Calculated properties

When a lithium-for-magnesium substitution (LiMg) in MgO (in the growth that favours it most) is calculated with r²SCAN with HSE06 band edges (remark: further charges may be stable), the defect formation energy ΔHD,q (q = 0, EF = EV) is 1.28 eV and the defect formation energy ΔHD,q (q = -1, EF = EV) is 2.49 eV. When a silicon-for-boron substitution (SiB) in Mg2(BO3)F (Pnma) is calculated with r²SCAN with HSE06 band edges, the zero-phonon line (ZPL) for hole capture at q = 0 is 3.53 eV, the E_rel (h⁺ capture at q = 0) is 1.97 eV, the average phonon energy ⟨ħω⟩ for hole trapping at a defect of charge 0 is 78 meV, the lower limit of the Huang-Rhys parameter for hole capture at q = 0 is 25.1, the classical barrier ΔEb for non-radiative hole capture in the 0 charge state is 0.31 eV and the luminescence band maximum for radiative capture of a hole by the defect with charge 0 is 1.56 eV. When Sr3In2P4 (Pnnm) (at 600 K) is calculated with r²SCAN+rVV10, the median mean free path of heat carriers is 19 nm, the thermal-conductivity-weighted median phonon group velocity is 2.4 km s⁻¹ and the median relaxation time of heat-carrying phonons is 6.4 ps. When the crystalline HfAlN2/a-ZrO2 interface, interfacial oxygen 7 nm⁻² is calculated with r²SCAN with HSE06 band edges (remark: a learned potential made the glass; doubtful), the hole barrier height is 2.67 eV. When the aluminum interstitial (Al_i) in Lu2Ge2O7 (C2/m) is calculated with r²SCAN, the Δμ_tot of the cell upon incorporation of a single Al atom is 1 μ_B. When Fe(SeO4)F (C2/c) is calculated with r²SCAN+U, the Vzz(Fe) is 2.05 ×10²¹ V/m², the Fe-site field-gradient asymmetry parameter is 0.18, the Vzz(Se) is -2.79 ×10²¹ V/m², the Se-site field-gradient asymmetry parameter is 0.82, the Vzz(F) is 11.8 ×10²¹ V/m² and the F-site field-gradient asymmetry parameter is 0.20. When Y6Au2TeSe3 (C2/m) is calculated with r²SCAN+rVV10, the Te 5p electron count per atom (filled states) is 4.5, the DOS-weighted average of E − EF over occupied Te 5p states is -4.30 eV, the Se 4p electron count per atom (filled states) is 4.6 and the DOS-weighted average of E − EF over occupied Se 4p states is -4.73 eV. We ran r²SCAN on a V5Cr4(110) slab (I4/mmm) (6.1 Å film) and found that its work function φ is 4.90 eV. When I4/mcm TlInSe2(100) on Fd-3m Ge(111) is calculated with r²SCAN+rVV10 with HSE06 band edges, the ΔEv (TlInSe2 relative to Ge) is -1.15 eV and the ΔEc (TlInSe2 relative to Ge) is -0.870 eV. We ran r²SCAN on RaF4 (R-3m) and found that its r²SCAN energy gap without spin-orbit interaction is 1.99 eV. When a scandium-for-titanium substitution (ScTi) in rutile TiO2 (P42/mnm) is calculated with HSE, the (+1/−1) thermodynamic transition level above the valence band edge is 0.31 eV and the (+1/−1) thermodynamic transition level below the conduction band edge is 3.09 eV. When AlBP2 (R3m) (+1.2% shear strain between [1-100] and [0001]) is calculated with GLLB-SC, the theoretical bandgap is 1.14 eV. We ran r²SCAN on LiBeN (P21/c) and found that its rms displacement u_rms of N along [100] at T = 298 K is 0.079 Å, its √⟨u_b²⟩ of N at 298 K is 0.070 Å and its root-mean-square displacement of nitrogen along the c axis at 298 K is 0.061 Å. We ran HSE on a Sr2CaBi2(10-10) slab (P-3m1) (outermost layer a half layer of Ca, subsurface SrBi, from the bulk band edges) and found that its surface ionization energy is 2.77 eV. When BaPuO3 (Pnma) is calculated with r²SCAN with the gap of HSE06, with independent particles, the film extinction coefficient at 365 nm is 0.45 and the real part of the film's complex refractive index at 365 nm is 2.44. When BiAuF6 (P41212) is calculated with HSE, the theoretical direct gap Eg^dir is 2.98 eV, the theoretical fundamental gap including spin–orbit effects is 2.96 eV and the theoretical smallest direct gap including spin–orbit coupling (SOC) is 2.96 eV.